Calculated properties

crystal; functional; remark; hole barrier from the lower sheet into the upper [eV]
Mo0.5W0.5S2 on PtSe2; r2SCAN+rVV10 with HSE06 band edges; this method failed a lab check: barrier for holes; 0.168
MoSe2 on PbFI; r2SCAN+rVV10 with HSE06 band edges; this method failed a lab check: barrier for holes; -1.386
arsenene on SnSb2Te4; r2SCAN+rVV10 with HSE06 band edges; this method failed a lab check: barrier for holes; 0.673
SnSe/PbI₂ van der Waals heterostructure; r2SCAN+rVV10 with HSE06 band edges; this method failed a lab check: barrier for holes; -2.107